interface between crystalline NbZrN2 and amorphous ZrO2 by r²SCAN (remark: a learned potential made the glass; this method failed its lab check) => metal gate effective work function 3.587 eV
MnFe5Al4 (space group P4/mmm) by SevenNet-l3i5 (machine-learned potential) => atomic volume 11.8 Å3/atom
TeSe2 (space group R-3m), interstitial Cu, in the growth that favours it most by r²SCAN+rVV10 with HSE06 band edges => formation energy (charge +3, Fermi level at VBM) 0.23 eV, formation energy (charge +2, Fermi level at VBM) 0.14 eV, formation energy (charge +1, Fermi level at VBM) 0.10 eV, formation energy (charge 0, Fermi level at VBM) 0.51 eV
Li2SrGeS4 (space group I-42m) by r²SCAN => nearest-neighbour Ge–S distance 2.22 Å, nearest-neighbour Li–S distance 2.47 Å, nearest-neighbour Sr–S distance 3.09 Å
Sc3Al (space group P6_3/mmc), neutral Sc vacancy (VSc), Sc-rich regime by r²SCAN => unrelaxed defect formation energy 2.01 eV, net moment change -2.6 μ_B
Ca2TiPt3Si4 (space group P-4m2) by r²SCAN => Ca 3d PDOS at EF (states/eV/Ca atom) 0.22, Ti 3d PDOS at EF (states/eV/Ti atom) 1.08, Pt 5d PDOS at EF (states/eV/Pt atom) 0.23, Si 3p PDOS at EF (states/eV/Si atom) 0.30
Zr2TiRh5 (space group Pbam) by r²SCAN => average QTAIM charge of Zr 1.70 e, average QTAIM charge of Ti 1.52 e, average QTAIM charge of Rh -0.98 e
K2Li2PaSe4 (space group C2/m) by r²SCAN+rVV10 => atomic volume 26.2 Å3/atom
Sc2CuAuSn2 (space group Pm) by r²SCAN => per-atom electron population of the occupied Sc(3d) states 1.9, mean energy of the filled scandium 3d states measured from the Fermi level -2.26 eV, per-atom electron population of the occupied Cu(3d) states 9.7, mean energy of the filled copper 3d states measured from the Fermi level -3.84 eV, per-atom electron population of the occupied Au(5d) states 9.5, mean energy of the filled gold 5d states measured from the Fermi level -5.74 eV
β-ZrSi (space group Cmcm), (010) surface by PBEsol => electron work function 3.23 eV
Ca6HfO8 (space group Fm-3m) by r²SCAN => density 4.20 g cm⁻³, decomposition energy (negative if stable) 12 meV per atom, atomization energy per atom 6.12 eV/atom
RhBr3 (space group C2/m), at a temperature of 300 K by r²SCAN+rVV10 => median mean free path of heat carriers 44 nm, median vg of heat-carrying phonons 1.8 km/s, τ_median of heat-conducting phonons 21 ps